Calculated properties

formula & space group & case & method & remark & average electron effective mass [m₀] \\
\hline
Cs2AgTaS4 & Fddd & - & r2SCAN+rVV10 & - & 2.10 \\
Cs2GeO2S & #12 & - & r2SCAN+rVV10 & - & 0.43 \\
K2CaTe2 (potassium calcium telluride) & #72 & - & DFT-PBEsol & - & 0.29 \\
Zr2At3Cl3 & #38 & - & r2SCAN+rVV10 & - & 1.90 \\
La3MgAlSe7 (lanthanum magnesium aluminum selenide) & #173 & - & r2SCAN+rVV10 & - & 1.10 \\
AlGaS2Se & #36 & (010) biaxial strain, ε = -0.8% & mTASK & doubtful & 0.40 \\
Rb2CaHgF6 (rubidium calcium mercury fluoride) & #225 & - & DFT-PBEsol & - & 0.64 \\
V2(HPO4)3(PO4) & P1 & - & r2SCAN+U & - & 2.80 \\